crystal & space group & theory & result \\
\hline
Fe3Co4 & R-3m, no. 166 & r2SCAN & interband part of Im ε(ω) at a photon energy of 3 eV 20; interband part of Im ε(ω) at a photon energy of 5 eV 4.7 \\
SbSe & Imm2, no. 44 & r²SCAN+rVV10 & interband part of Im ε(ω) at a photon energy of 3 eV 23; interband part of Im ε(ω) at a photon energy of 5 eV 6.0 \\
Y2RhP & Amm2, no. 38 & r2SCAN & interband part of Im ε(ω) at a photon energy of 0.5 eV 29; interband part of Im ε(ω) at a photon energy of 0.75 eV 36; interband part of Im ε(ω) at a photon energy of 1 eV 35; interband part of Im ε(ω) at a photon energy of 1.25 eV 24; interband part of Im ε(ω) at a photon energy of 1.5 eV 17; interband part of Im ε(ω) at a photon energy of 2 eV 16 \\
Y2Pt3Ge & R-3m & r2SCAN & interband part of Im ε(ω) at a photon energy of 3 eV 9.9; interband part of Im ε(ω) at a photon energy of 5 eV 9.9 \\
Ag6RhF8 & R-3m, no. 166 & r2SCAN & interband part of Im ε(ω) at a photon energy of 3 eV 1.9; interband part of Im ε(ω) at a photon energy of 5 eV 2.6 \\
RhCu4Zn & C2/m, no. 12 & r2SCAN & interband part of Im ε(ω) at a photon energy of 3 eV 11; interband part of Im ε(ω) at a photon energy of 5 eV 6.6 \\
Ru3Rh5 & Pmm2, no. 25 & r2SCAN & interband part of Im ε(ω) at a photon energy of 0.5 eV 201; interband part of Im ε(ω) at a photon energy of 0.75 eV 122; interband part of Im ε(ω) at a photon energy of 1 eV 79; interband part of Im ε(ω) at a photon energy of 1.25 eV 62; interband part of Im ε(ω) at a photon energy of 1.5 eV 52; interband part of Im ε(ω) at a photon energy of 2 eV 45 \\
Ru2ZnSi & Cmcm, no. 63 & r2SCAN & interband part of Im ε(ω) at a photon energy of 3 eV 13; interband part of Im ε(ω) at a photon energy of 5 eV 6.5 \\
La3Pd4Ge4 & Immm & r2SCAN & interband part of Im ε(ω) at a photon energy of 3 eV 9.5; interband part of Im ε(ω) at a photon energy of 5 eV 8.0 \\
Cu2Ag2AuZn2 & C2/m & r2SCAN & interband part of Im ε(ω) at a photon energy of 0.5 eV 66; interband part of Im ε(ω) at a photon energy of 0.75 eV 47; interband part of Im ε(ω) at a photon energy of 1 eV 29; interband part of Im ε(ω) at a photon energy of 1.25 eV 13; interband part of Im ε(ω) at a photon energy of 1.5 eV 6.4; interband part of Im ε(ω) at a photon energy of 2 eV 2.6 \\
Ni3N (nickel nitride) & P6_322, no. 182 & r2SCAN & interband part of Im ε(ω) at a photon energy of 3 eV 15; interband part of Im ε(ω) at a photon energy of 5 eV 7.3 \\
Ru2AlGe & P4/mmm, no. 123 & r2SCAN & interband part of Im ε(ω) at a photon energy of 3 eV 14; interband part of Im ε(ω) at a photon energy of 5 eV 7.3 \\
HfFe4Sn & F-43m, no. 216 & r2SCAN & interband part of Im ε(ω) at a photon energy of 0.5 eV 60; interband part of Im ε(ω) at a photon energy of 0.75 eV 49; interband part of Im ε(ω) at a photon energy of 1 eV 29; interband part of Im ε(ω) at a photon energy of 1.25 eV 28; interband part of Im ε(ω) at a photon energy of 1.5 eV 38; interband part of Im ε(ω) at a photon energy of 2 eV 29 \\
CaAgZnGe2 & I-4m2, no. 119 & r2SCAN & interband part of Im ε(ω) at a photon energy of 0.5 eV 8.9; interband part of Im ε(ω) at a photon energy of 0.75 eV 8.9; interband part of Im ε(ω) at a photon energy of 1 eV 9.0; interband part of Im ε(ω) at a photon energy of 1.25 eV 13; interband part of Im ε(ω) at a photon energy of 1.5 eV 24; interband part of Im ε(ω) at a photon energy of 2 eV 16 \\
V2GaC & R3m, no. 160 & r2SCAN & interband part of Im ε(ω) at a photon energy of 0.5 eV 37; interband part of Im ε(ω) at a photon energy of 0.75 eV 24; interband part of Im ε(ω) at a photon energy of 1 eV 21; interband part of Im ε(ω) at a photon energy of 1.25 eV 21; interband part of Im ε(ω) at a photon energy of 1.5 eV 23; interband part of Im ε(ω) at a photon energy of 2 eV 17 \\
Fe2Ga & P6_3/mmc, no. 194 & r2SCAN & interband part of Im ε(ω) at a photon energy of 3 eV 11; interband part of Im ε(ω) at a photon energy of 5 eV 6.7 \\
La2Rh4PtB4 & Fmmm, no. 69 & r2SCAN & interband part of Im ε(ω) at a photon energy of 3 eV 11; interband part of Im ε(ω) at a photon energy of 5 eV 9.5 \\
La2Pd5Cu5 & Pmmm, no. 47 & r2SCAN & interband part of Im ε(ω) at a photon energy of 3 eV 12; interband part of Im ε(ω) at a photon energy of 5 eV 6.0 \\
Ba3Ni7B2 & R-3m, no. 166 & r2SCAN & interband part of Im ε(ω) at a photon energy of 3 eV 14; interband part of Im ε(ω) at a photon energy of 5 eV 6.8 \\
HfTi2Ga & P4/mmm & r2SCAN & interband part of Im ε(ω) at a photon energy of 3 eV 12; interband part of Im ε(ω) at a photon energy of 5 eV 7.2 \\
Ba2In2Sn2As & C2/m, no. 12 & r2SCAN & interband part of Im ε(ω) at a photon energy of 3 eV 13; interband part of Im ε(ω) at a photon energy of 5 eV 5.4 \\
ZrHg3 & Pm-3m, no. 221 & r2SCAN & interband part of Im ε(ω) at a photon energy of 3 eV 13; interband part of Im ε(ω) at a photon energy of 5 eV 9.1 \\
YPtAl3 & Pnma, no. 62 & r2SCAN & interband part of Im ε(ω) at a photon energy of 3 eV 16; interband part of Im ε(ω) at a photon energy of 5 eV 8.6 \\
SmAsS & Pnma, no. 62 & r2SCAN & interband part of Im ε(ω) at a photon energy of 3 eV 8.3; interband part of Im ε(ω) at a photon energy of 5 eV 9.8 \\
CuIn & Cmcm, no. 63 & r2SCAN & interband part of Im ε(ω) at a photon energy of 0.5 eV 117; interband part of Im ε(ω) at a photon energy of 0.75 eV 60; interband part of Im ε(ω) at a photon energy of 1 eV 29; interband part of Im ε(ω) at a photon energy of 1.25 eV 15; interband part of Im ε(ω) at a photon energy of 1.5 eV 9.0; interband part of Im ε(ω) at a photon energy of 2 eV 18 \\
La2MgZn3Ge4 & P-4m2, no. 115 & r2SCAN & interband part of Im ε(ω) at a photon energy of 0.5 eV 46; interband part of Im ε(ω) at a photon energy of 0.75 eV 33; interband part of Im ε(ω) at a photon energy of 1 eV 21; interband part of Im ε(ω) at a photon energy of 1.25 eV 25; interband part of Im ε(ω) at a photon energy of 1.5 eV 25; interband part of Im ε(ω) at a photon energy of 2 eV 25 \\
Ca2Sc4As3O2 & I4/mmm, no. 139 & r2SCAN & interband part of Im ε(ω) at a photon energy of 3 eV 5.2; interband part of Im ε(ω) at a photon energy of 5 eV 7.9 \\
filled skutterudite SmFe4P12 & - & r2SCAN & interband part of Im ε(ω) at a photon energy of 0.5 eV 16; interband part of Im ε(ω) at a photon energy of 0.75 eV 5.0; interband part of Im ε(ω) at a photon energy of 1 eV 3.8; interband part of Im ε(ω) at a photon energy of 1.25 eV 1.5; interband part of Im ε(ω) at a photon energy of 1.5 eV 3.0; interband part of Im ε(ω) at a photon energy of 2 eV 15 \\
ZrNiRhIn & F-43m & r2SCAN & interband part of Im ε(ω) at a photon energy of 0.5 eV 127; interband part of Im ε(ω) at a photon energy of 0.75 eV 54; interband part of Im ε(ω) at a photon energy of 1 eV 35; interband part of Im ε(ω) at a photon energy of 1.25 eV 17; interband part of Im ε(ω) at a photon energy of 1.5 eV 14; interband part of Im ε(ω) at a photon energy of 2 eV 11 \\
In8GaBi2 & Immm & r2SCAN & interband part of Im ε(ω) at a photon energy of 0.5 eV 185; interband part of Im ε(ω) at a photon energy of 0.75 eV 111; interband part of Im ε(ω) at a photon energy of 1 eV 83; interband part of Im ε(ω) at a photon energy of 1.25 eV 70; interband part of Im ε(ω) at a photon energy of 1.5 eV 50; interband part of Im ε(ω) at a photon energy of 2 eV 22 \\
MnFeIrAl & F-43m, no. 216 & r2SCAN & interband part of Im ε(ω) at a photon energy of 3 eV 20; interband part of Im ε(ω) at a photon energy of 5 eV 7.7 \\
TaPd3Au & C2/m & r2SCAN & interband part of Im ε(ω) at a photon energy of 0.5 eV 56; interband part of Im ε(ω) at a photon energy of 0.75 eV 44; interband part of Im ε(ω) at a photon energy of 1 eV 32; interband part of Im ε(ω) at a photon energy of 1.25 eV 27; interband part of Im ε(ω) at a photon energy of 1.5 eV 30; interband part of Im ε(ω) at a photon energy of 2 eV 29 \\